Calculated properties

Compound; Space group; Case; Method; Remark; Result
IrSbAs; P21/c; electrons; r2SCAN+SOC; The undoped crystal's own electrons and holes change the coefficient by 10 μV/K or more up to 10¹⁹ per cm³ at 900 K, and the second set's often at heavier doping and lower temperature too. Those values hang on the gap, and on giving electrons and holes the same relaxation time. r2SCAN usually makes a gap too narrow. HSE06 gives these bands a gap of 1.22 eV; "Seebeck coefficient at 900 K (doping 1e+18 per cm³) -144 μV/K; Seebeck coefficient at 900 K (doping 1e+19 per cm³) -538 μV/K; Seebeck coefficient at 900 K (doping 1e+20 per cm³) -368 μV/K; Seebeck coefficient at 900 K (doping 1e+21 per cm³) -190 μV/K"
rhombohedral AuCrS2; R3m; -; r2SCAN shifted to the HSE06 gap; -; "calculated onset above band gap 0.50 eV; onset of direct absorption at 10 per μm 2.36 eV; direct absorption at 589 nm 0.00 per μm; efficiency of an ideal solar cell 0.5 μm thick by direct absorption 12.9 %"
tetragonal LaZr2Cu; P4mm; -; r2SCAN meta-GGA; metallic, and in good metals electrons carry most of the heat; "bulk over shear modulus 2.09; longitudinal sound speed 4.12 km/s; transverse sound speed 2.23 km/s; mean sound speed 2.49 km/s; Debye temperature 258 K; minimum lattice thermal conductivity 0.58 W/(m K)"
tetragonal Al3PAs2; I-4m2; +1.6% biaxial strain in the (110) plane; DFT (PBEsol); -; "lowest optical phonon at the zone centre (negative if imaginary) 88.76 cm⁻¹; mean lattice thermal conductivity at 300 K 41.87 W/(m K); lattice thermal conductivity across the c axis at 300 K 46.04 W/(m K); mean lattice thermal conductivity at 300 K with a single isotope of each element 41.87 W/(m K)"